Task: estimate the r2SCAN result for Mg4 Mn1 Se2 Te3 [No. 44] (remark: not the ground state).
Answer: lowest optical phonon at the zone centre (negative if imaginary) 39.79 cm⁻¹

Task: estimate the HSE06+D3(BJ) result for N1 Y2 [No. 166].
Answer: lowest optical phonon at the zone centre (negative if imaginary) 39.84 cm⁻¹

Q: What does r2SCAN give for Pt1 W1 [No. 38]?
A: The lowest optical phonon at the zone centre (negative if imaginary) is 114.6 cm⁻¹.

Q: What does PBEsol give for kesterite CZGeS (-1.5% isotropic strain within the (110) plane)?
A: The lowest optical phonon at the zone centre (negative if imaginary) is 76.40 cm⁻¹.

Q: What does EAM (force field) give for Co3 Fe2 Pt1 [No. 99] (remark: doubtful: it relaxed to a cell whose proportions differ from the given one's by over 8%)?
A: The lowest optical phonon at the zone centre (negative if imaginary) is 110.9 cm⁻¹.

Task: estimate the PBEsol result for As4 Au2 Ba3 Zn2 [No. 164] (uniaxial strain ε = +1.5% along [1-100]).
Answer: lowest optical phonon at the zone centre (negative if imaginary) 31.80 cm⁻¹

Q: What does HSEsol give for Ca1 La1 Pd1 Zn2 [No. 44]?
A: The lowest optical phonon at the zone centre (negative if imaginary) is 73.13 cm⁻¹.

Q: What does HSE06 give for Mg1 Rh2 W1 [No. 123] (+4.5% isotropic strain within the (100) plane)?
A: The lowest optical phonon at the zone centre (negative if imaginary) is 109.6 cm⁻¹.

Task: estimate the rVV10 result for stannous selenide [No. 156] (-1.2% isotropic strain within the (0001) plane) (remark: doubtful: it relaxed to a cell whose proportions differ from the given one's by over 8%).
Answer: lowest optical phonon at the zone centre (negative if imaginary) 130.5 cm⁻¹

Q: What does MACE-MPA-0 (machine-learned potential) give for hexagonal erbium disilicide (remark: not the ground state)?
A: The lowest optical phonon at the zone centre (negative if imaginary) is 135.2 cm⁻¹.

Task: estimate the HSE06 result for φ-AgIn2 [I4/mcm] (at 2 GPa).
Answer: lowest optical phonon at the zone centre (negative if imaginary) 55.61 cm⁻¹

Q: What does AM05 give for Ca1 Cd1 Se2 [No. 166]?
A: The lowest optical phonon at the zone centre (negative if imaginary) is 95.16 cm⁻¹.